Calculated properties

[SevenNet-l3i5 (machine-learned potential)] K2Ag2ZrTe4 [C222]: unit-cell volume (Z = 2) = 635.8 Å³, volume per atom = 35.32 Å³
[PBE] Li2GeO3 [Cmc21]: volume of the unit cell = 269.6 Å³, number of formula units Z = 4
[HSE06] TiTa4NbGe3 [R3]: unit cell volume (hexagonal axes, Z = 3) = 482.8 Å³, volume per atom = 17.88 Å³
[r2SCAN] B2 AuZn [Pm-3m]: unit cell volume (Z = 1) = 31.26 Å³, volume per atom = 15.63 Å³